Calculations on copper(II) arsenate in P1̄, triclinic with HSE06 yield a maximum magnitude of the atomic-sphere moment μ(Cu) of 0.77 μ_B.

Calculations on Ba₃Fe₂ZrO₈ in P3̄m1, trigonal with HSE06 yield a maximum magnitude of the atomic-sphere moment μ(Fe) of 3.67 μ_B and a maximum magnitude of the atomic-sphere moment μ(O) of 0.26 μ_B.

With HSE06, we obtain for KTl2CeCl6 in P21/c a maximum magnitude of the atomic-sphere moment μ(Ce) of 0.98 μ_B.